Calculated properties

tetragonal CrIrO4 (I41md, no. 109) | HSE06 hybrid DFT | size of the largest magnetic moment inside any chromium atomic sphere 2.28 μ_B | size of the largest magnetic moment inside any iridium atomic sphere 0.67 μ_B | size of the largest magnetic moment inside any oxygen atomic sphere 0.27 μ_B
orthorhombic Y2CuTiS5 (Cmc21, no. 36) | HSE06 hybrid DFT | size of the largest magnetic moment inside any titanium atomic sphere 0.74 μ_B